Computed values

At the r2SCAN level, Nb₂Pd₃Pt (Pmm2) (biaxially strained by +0.75% in the (100) plane) shows a longest Pt bond length in the first coordination shell of 2.854 Å and a lattice strain perpendicular to the (100) planes of -0.689 %.